{"compound": "monoclinic C₃H₁₄N₂O₁₁S₂U", "space_group": "P2/c, #13", "method": "r²SCAN+rVV10", "occupation n_2p per N atom": 4.0, "band center ε_2p − E_VBM of occupied N states [eV]": -6.82, "occupation n_1s per H atom": 0.6, "band center ε_1s − E_VBM of occupied H states [eV]": -5.71, "occupation n_6d per U atom": 1.7, "band center ε_6d − E_VBM of occupied U states [eV]": -3.56}
{"compound": "monoclinic In₂(C₂O₄)₃·6H₂O", "space_group": "P2₁/c, #14", "method": "r²SCAN+rVV10", "occupation n_5s per In atom": 0.6, "band center ε_5s − E_VBM of occupied In states [eV]": -6.05, "occupation n_5p per In atom": 0.8, "band center ε_5p − E_VBM of occupied In states [eV]": -4.91, "occupation n_1s per H atom": 0.4, "band center ε_1s − E_VBM of occupied H states [eV]": -6.78}
{"compound": "tetragonal ordered Zr₃In₀.₅Ga₀.₅", "space_group": "P4/mmm, #123", "method": "r2SCAN", "occupation n_4d per Zr atom": 3.1, "occupied Zr 4d band centre relative to EF [eV]": -1.47, "occupation n_5s per In atom": 1.1, "occupied In 5s band centre relative to EF [eV]": -6.32, "occupation n_5p per In atom": 2.5, "occupied In 5p band centre relative to EF [eV]": -2.34}
{"compound": "tetragonal Y₄NiB₁₄", "space_group": "P4/mnc, #128", "method": "r2SCAN", "occupation n_4d per Y atom": 1.9, "occupied Y 4d band centre relative to EF [eV]": -3.83, "occupation n_3d per Ni atom": 8.7, "occupied Ni 3d band centre relative to EF [eV]": -2.99, "occupation n_2p per B atom": 2.5, "occupied B 2p band centre relative to EF [eV]": -4.72}
{"compound": "triclinic Mg₄In₃Bi₂", "space_group": "P1̄, #2", "method": "r²SCAN+rVV10", "occupation n_6p per Bi atom": 3.9, "occupied Bi 6p band centre relative to EF [eV]": -3.12}
{"compound": "rhombohedral KLuTa₆Cl₁₈", "space_group": "R3, #146", "method": "r2SCAN", "occupation n_3p per K atom": 6.0, "band center ε_3p − E_VBM of occupied K states [eV]": -14.68, "occupation n_5d per Lu atom": 1.7, "occupation n_4f per Lu atom": 14, "band center ε_4f − E_VBM of occupied Lu states [eV]": -5.54, "occupation n_5d per Ta atom": 3.5}
{"compound": "triclinic C₃₀H₂₈N₂S₁₆", "space_group": "P1̄, #2", "method": "r²SCAN+rVV10", "occupation n_2p per C atom": 2.7, "band center ε_2p − E_VBM of occupied C states [eV]": -6.42, "occupation n_1s per H atom": 0.6, "band center ε_1s − E_VBM of occupied H states [eV]": -6.87, "occupation n_2p per N atom": 3.3, "band center ε_2p − E_VBM of occupied N states [eV]": -4.57}
{"compound": "Y6BiO12", "space_group": "R-3", "method": "r2SCAN", "occupation n_4d per Y atom": 1.2, "band center ε_4d − E_VBM of occupied Y states [eV]": -2.15, "occupation n_6s per Bi atom": 1.0, "band center ε_6s − E_VBM of occupied Bi states [eV]": -8.37, "occupation n_6p per Bi atom": 1.1, "band center ε_6p − E_VBM of occupied Bi states [eV]": -3.86}
{"compound": "monoclinic ordered BaAs₀.₅P₀.₅", "space_group": "Cm, #8", "method": "r²SCAN+rVV10", "occupation n_3p per P atom": 4.5, "band center ε_3p − E_VBM of occupied P states [eV]": -2.46}
{"compound": "tetragonal YCoSi₃", "space_group": "I4mm, #107", "method": "r2SCAN", "occupation n_4d per Y atom": 2.3, "occupied Y 4d band centre relative to EF [eV]": -3.59, "occupation n_3d per Co atom": 8.1, "occupied Co 3d band centre relative to EF [eV]": -2.41, "occupation n_3p per Si atom": 2.8, "occupied Si 3p band centre relative to EF [eV]": -4.31}
{"compound": "monoclinic CsTlO", "space_group": "C2/m, #12", "method": "r²SCAN+rVV10", "occupation n_5p per Cs atom": 5.9, "band center ε_5p − E_VBM of occupied Cs states [eV]": -8.55, "occupation n_6s per Tl atom": 1.5, "band center ε_6s − E_VBM of occupied Tl states [eV]": -4.30, "occupation n_6p per Tl atom": 1.1, "band center ε_6p − E_VBM of occupied Tl states [eV]": -1.92}
{"compound": "tetragonal Ba₂TaSe₂S₂", "space_group": "I4/mmm, #139", "method": "r²SCAN+rVV10", "occupation n_5p per Ba atom": 6.0, "occupied Ba 5p band centre relative to EF [eV]": -13.55, "occupation n_5d per Ta atom": 3.9, "occupation n_4p per Se atom": 5.1, "occupied Se 4p band centre relative to EF [eV]": -2.71, "occupation n_3p per S atom": 4.8}
{"compound": "monoclinic Na₃CmV₂O₈", "space_group": "P2₁/c, #14", "method": "r2SCAN", "occupation number n_6d per Cm atom": 1.1, "center of gravity of occupied Cm 6d states relative to the valence band edge Ev [eV]": -3.39, "occupation number n_5f per Cm atom": 7.1, "center of gravity of occupied Cm 5f states relative to the valence band edge Ev [eV]": -0.70, "occupation n_3d per V atom": 3.0, "band center ε_3d − E_VBM of occupied V states [eV]": -3.69}
{"compound": "tetragonal KAuF₄", "space_group": "I4/mcm, #140", "method": "r2SCAN", "occupation n_3p per K atom": 6.0, "band center ε_3p − E_VBM of occupied K states [eV]": -9.91, "occupation n_5d per Au atom": 8.6, "band center ε_5d − E_VBM of occupied Au states [eV]": -2.65, "occupation n_2p per F atom": 5.6, "band center ε_2p − E_VBM of occupied F states [eV]": -2.64}
{"compound": "orthorhombic Ba₂SrTe₃", "space_group": "Immm, #71", "method": "r²SCAN+rVV10", "occupation n_5p per Ba atom": 6.0, "band center ε_5p − E_VBM of occupied Ba states [eV]": -12.55, "occupation n_5s per Te atom": 1.9, "band center ε_5s − E_VBM of occupied Te states [eV]": -9.41, "occupation n_5p per Te atom": 5.4, "band center ε_5p − E_VBM of occupied Te states [eV]": -1.06}
{"compound": "tetragonal CaZn₂Al₂", "space_group": "I4/mmm, #139", "method": "r2SCAN", "occupation n_3d per Zn atom": 9.9, "occupied Zn 3d band centre relative to EF [eV]": -7.56, "occupation n_3p per Al atom": 2.9, "occupied Al 3p band centre relative to EF [eV]": -3.01}
{"compound": "Ca2Pd4Ge3Sb", "space_group": "P-4m2", "method": "r2SCAN", "occupation n_4d per Pd atom": 9.3, "occupied Pd 4d band centre relative to EF [eV]": -3.61, "occupation n_4s per Ge atom": 1.6, "occupied Ge 4s band centre relative to EF [eV]": -8.75, "occupation n_4p per Ge atom": 3.1, "occupied Ge 4p band centre relative to EF [eV]": -3.24}
{"compound": "triclinic C₁₁H₁₁CdNO₅", "space_group": "P1̄, #2", "method": "r²SCAN+rVV10", "occupation n_2p per N atom": 2.9, "band center ε_2p − E_VBM of occupied N states [eV]": -3.98, "occupation n_1s per H atom": 0.7, "band center ε_1s − E_VBM of occupied H states [eV]": -4.93, "occupation n_4d per Cd atom": 10, "band center ε_4d − E_VBM of occupied Cd states [eV]": -6.04}
{"compound": "monoclinic C₂HCsN₈", "space_group": "Pc, #7", "method": "r²SCAN+rVV10", "occupation n_1s per H atom": 0.5, "band center ε_1s − E_VBM of occupied H states [eV]": -8.48}
{"compound": "cubic KSrFeCmO₆", "space_group": "F4̄3m, #216", "method": "r²SCAN+U", "occupation number n_5f per Cm atom": 6.7, "occupied Cm 5f band center relative to the Fermi level [eV]": -2.15, "occupation n_2p per O atom": 4.9, "occupied O 2p band centre relative to EF [eV]": -2.22}
{"compound": "Sr6GaN5", "space_group": "P63/mcm", "method": "r2SCAN", "occupation n_4s per Ga atom": 0.9, "band center ε_4s − E_VBM of occupied Ga states [eV]": -7.36, "occupation n_4p per Ga atom": 1.2, "band center ε_4p − E_VBM of occupied Ga states [eV]": -2.48, "occupation n_2p per N atom": 4.7, "band center ε_2p − E_VBM of occupied N states [eV]": -1.08}
{"compound": "monoclinic C₄H₁₃Cl₂N₅O₂", "space_group": "C2/c, #15", "method": "r²SCAN+rVV10", "occupation n_2p per N atom": 3.6, "band center ε_2p − E_VBM of occupied N states [eV]": -5.72, "occupation n_3p per Cl atom": 5.7, "band center ε_3p − E_VBM of occupied Cl states [eV]": -1.26}
{"compound": "orthorhombic Sr₃ZrF₁₀", "space_group": "Cmcm, #63", "method": "r2SCAN", "occupation n_4d per Zr atom": 1.5, "band center ε_4d − E_VBM of occupied Zr states [eV]": -2.90, "occupation n_2p per F atom": 5.7, "band center ε_2p − E_VBM of occupied F states [eV]": -1.43}
{"compound": "orthorhombic ordered BaTe₀.₅S₀.₅", "space_group": "Pmmn, #59", "method": "r²SCAN+rVV10", "occupation n_3p per S atom": 5.5, "band center ε_3p − E_VBM of occupied S states [eV]": -1.43}
{"compound": "Tutton salt Tl₂Ni(SeO₄)₂·6H₂O", "method": "r²SCAN+U", "occupation n_6s per Tl atom": 2.0, "band center ε_6s − E_VBM of occupied Tl states [eV]": -2.33, "occupation n_6p per Tl atom": 0.4, "band center ε_6p − E_VBM of occupied Tl states [eV]": -2.45, "occupation n_3d per Ni atom": 8.2, "band center ε_3d − E_VBM of occupied Ni states [eV]": -1.82}
{"compound": "monoclinic In₇Ga₂Bi₂", "space_group": "C2/m, #12", "method": "r2SCAN", "occupation n_5s per In atom": 1.3, "occupied In 5s band centre relative to EF [eV]": -4.59, "occupation n_5p per In atom": 1.7, "occupied In 5p band centre relative to EF [eV]": -3.63, "occupation n_4s per Ga atom": 1.5, "occupied Ga 4s band centre relative to EF [eV]": -5.19}
{"compound": "orthorhombic Ba₂Pd₃Sn₅", "space_group": "Ibam, #72", "method": "r2SCAN", "occupation n_5p per Ba atom": 6.0, "occupied Ba 5p band centre relative to EF [eV]": -13.59, "occupation n_4d per Pd atom": 9.4, "occupied Pd 4d band centre relative to EF [eV]": -3.15, "occupation n_5s per Sn atom": 1.5, "occupied Sn 5s band centre relative to EF [eV]": -7.26}
{"compound": "orthorhombic YScZr₂", "space_group": "Amm2, #38", "method": "r2SCAN", "occupation n_4d per Y atom": 2.1, "occupied Y 4d band centre relative to EF [eV]": -1.16, "occupation n_3d per Sc atom": 1.7, "occupied Sc 3d band centre relative to EF [eV]": -0.94, "occupation n_4d per Zr atom": 3.2, "occupied Zr 4d band centre relative to EF [eV]": -1.12}
{"compound": "monoclinic Pb₂ZrTiO₆", "space_group": "Cc, #9", "method": "r2SCAN", "occupation n_6s per Pb atom": 1.8, "band center ε_6s − E_VBM of occupied Pb states [eV]": -5.49, "occupation n_6p per Pb atom": 0.9, "band center ε_6p − E_VBM of occupied Pb states [eV]": -3.09, "occupation n_4d per Zr atom": 1.8, "band center ε_4d − E_VBM of occupied Zr states [eV]": -3.44}
{"compound": "monoclinic Sr₂AgFe₂N₃", "space_group": "C2/c, #15", "method": "r2SCAN", "occupation n_4d per Ag atom": 9.7, "band center ε_4d − E_VBM of occupied Ag states [eV]": -5.47, "occupation n_3d per Fe atom": 6.4, "band center ε_3d − E_VBM of occupied Fe states [eV]": -3.16, "occupation n_2p per N atom": 4.5, "band center ε_2p − E_VBM of occupied N states [eV]": -3.57}
{"compound": "Li2PbCeBr8", "space_group": "P-1", "method": "r²SCAN+rVV10", "occupation n_4p per Br atom": 5.4, "band center ε_4p − E_VBM of occupied Br states [eV]": -1.61}
{"compound": "hexagonal SrHg₂", "space_group": "P6/mmm, #191", "method": "r2SCAN", "occupation n_5d per Hg atom": 10, "occupied Hg 5d band centre relative to EF [eV]": -7.57}